First-principles data

With PBEsol, we obtain for a (100)-oriented film of Y-Hf-Ga compound Y$_2$HfGa$_2$ (about 14 Å thick (on the ordered crystal's own axes), with Pb for the outermost Ga) a D(E) averaged from about 0.2 eV below to about 0.2 eV above E$_F$ of 1.092 states/eV per atom.

Calculations on ThGeTe (I4/mmm) with r2SCAN + SOC (remark: The undoped crystal's own electrons and holes change the coefficient by 10 μV/K or more up to 10²⁰ per cm³ at 300 K, up to 10²¹ at 600 K and up to 10²¹ at 900 K, and the second set's often at heavier doping and lower temperature too. Those values, of which some even have their sign reversed, hang on the overlap, and on giving electrons and holes the same relaxation time. r2SCAN can close a real gap. HSE06 gives these bands no gap) yield a Seebeck coefficient α at 600 K without doping of -19 μV/K and a Seebeck coefficient α at 900 K without doping of -12 μV/K.

With r²SCAN, we obtain for Zr3C2 (C2/m) (remark: metallic, and in good metals electrons carry most of the heat) an electronic thermal conductivity κ$_e$ at 300 K estimated using the Wiedemann-Franz law of 32 W/m·K, a Pugh's ductility index (B/G) of 1.48, a longitudinal speed of sound of 7.01 km/s, a S-wave velocity V$_S$ of 4.18 km/s, an average sound velocity of 4.63 km/s, a Debye temperature (Θ$_D$) of 550 K and a minimal lattice thermal conductivity (k$_{min}$) of 1.4 W/m·K.

With PBEsol, we obtain for BaPdCuGa (R3m) (remark: without LO-TO splitting) a highest Γ-point phonon frequency of 209 cm⁻¹.